1. InGa2Zn (P4/mmm): PBEsol volume of the conventional unit cell 77.60 Å³, number of formula units Z 1
2. LiSb4F13 (I-4): r2SCAN unit cell volume (36 atoms) 528.5 Å³, volume per atom 14.68 Å³
3. TiPtGe (P4/nmm): PET-OMat-S (machine-learned potential) unit cell volume (6 atoms) 114.3 Å³
4. CsTbTe2 (P6_3/mmc): r2SCAN+rVV10 unit-cell volume (8 atoms) 310.9 Å³, volume per atom 38.86 Å³
5. MgHg2Te3 (P3m1): LDA unit-cell volume (Z = 1) 197.4 Å³
6. Ta3Cu (Pm-3n): r2SCAN volume of the unit cell 132.6 Å³, number of formula units Z 2
7. In3Ga3Al2N8 (P3m1): PET-OMat-S (machine-learned potential) cell volume 208.5 Å³, number of formula units Z 1
8. MnCo3 (Pmmn): r2SCAN unit cell volume (Z = 2) 93.12 Å³
9. Na3CoGeO5 (P2_1): r2SCAN+U volume of the conventional unit cell (20 atoms) 273.4 Å³
10. CuAlS2 (P63/mmc): PBEsol unit cell volume (Z = 2) 145.9 Å³, volume per atom 18.24 Å³
11. Gd3Ru6B2Sn2 (P-62m): PBE+U cell volume (13 atoms) 237.4 Å³
12. Zr6SiSb2 (P-62m): PET-OMAD-S (machine-learned potential) conventional cell volume (9 atoms) 189.5 Å³
13. boron trioxide-I: PET-OMAD-S (machine-learned potential) volume of the conventional unit cell 136.6 Å³, number of atoms in the cell 15
14. Zn2BVO6 (R3): PBEsol conventional cell volume (hexagonal axes) 286.0 Å³, number of formula units Z 3
15. HfAu5Al4 (P4/mmm): vdW-DF2 unit cell volume 190.0 Å³, number of formula units Z 1, volume per atom 19.00 Å³
16. Zn3SeTe2 (Cmc2_1): PBE+D3 unit cell volume (Z = 4) 653.7 Å³, volume per atom 27.24 Å³